With r²SCAN+U, we obtain for V(CO3)2 (vanadium(IV) carbonate) (P2_1/c) a vibrational entropy (50 K) of 8.1 J/(mol K), a vibrational entropy (100 K) of 30.6 J/(mol K), a vibrational entropy (200 K) of 81.9 J/(mol K), a vibrational entropy (298 K) of 127.8 J/(mol K), a vibrational entropy (600 K) of 237.6 J/(mol K) and a vibrational entropy (1000 K) of 336.6 J/(mol K).
Calculations on LaPd2Bi2 (P4/nmm) with r²SCAN+rVV10 yield an energy above hull of 64 meV/atom, a cohesive energy of 4.36 eV/atom, a states at Fermi level of 0.42 per eV per atom, an unenhanced Sommerfeld coefficient of 4.95 mJ/(mol K²), a density of 10.43 g/cm³ and a formation energy with spin-orbit coupling of -0.670 eV/atom.